Calculated properties

PdAs2 in C2/c, at 600 kelvin by DFT (r2SCAN) -> lattice thermal conductivity within one 100 nm grain (a) 3.8 W/(m K), lattice thermal conductivity within one 100 nm grain (b) 6.8 W/(m K), lattice thermal conductivity within one 100 nm grain (c) 7.8 W/(m K)
Ba2MgAlSi2 in Ibam by DFT (r2SCAN) -> volume 27.1 Å³ per atom